Calculated properties

Calculations on ScMg2In (P4/mmm) with DFT (r2SCAN) yield a reflectivity for light of wavelength 450 nm of 44 %, a reflectivity for light of wavelength 550 nm of 53 %, a reflectivity for light of wavelength 633 nm of 56 % and a reflectivity for light of wavelength 650 nm of 56 %.
With DFT (r2SCAN), we obtain for Cu2AgAu3 (P4/mmm) a reflectivity for light of wavelength 450 nm of 50 %, a reflectivity for light of wavelength 550 nm of 62 %, a reflectivity for light of wavelength 633 nm of 77 % and a reflectivity for light of wavelength 650 nm of 81 %.